Simulation summary

## hexagonal NaRbLa2O4 (P-6m2)
DSH results
computed band gap: 6.35 eV

## monoclinic Hf2RuSi2 (C2/m)
DFT-PBEsol results
computed band gap: 0.00 eV

## trigonal PbCdSnTe3 (P3m1), +1.2% equibiaxial strain in (0001)
DFT-r2SCAN results
computed band gap: 0.15 eV

## hexagonal YSe (P-6m2)
DFT-HSE06 results
computed band gap: 0.00 eV
measured: YSe (Fm-3m): band gap = 0 eV (a metal, no gap)

## orthorhombic InB3N2Sb2 (Pmm2), using the InB3N2As2 cell parameters
DFT-HSE06 results
computed band gap: 0.26 eV

## rhombohedral VSiO2 (R-3m)
DFT-HSE06 results
computed band gap: 0.00 eV

## MgZr2Sn (I4/mmm)
DFT-r2SCAN results
computed band gap: 0.00 eV

## BaCu2(PO4)2·H2O (P212121)
DFT-HSE06 results
computed band gap: 3.99 eV

## PbSnS3 (Pnma)
DFT-HSE06 results
computed band gap: 1.60 eV
measured: band gap = 1.05 eV (orthorhombic)

## GaNbO4 (I-4)
DFT-HSE06 results
computed band gap: 6.62 eV

## orthorhombic Ba3Cu3Zn8 (Immm)
DFT-r2SCAN results
computed band gap: 0.00 eV

## orthorhombic Li3IO4 (Pmn2_1)
DFT-HSE06 results
computed band gap: 4.68 eV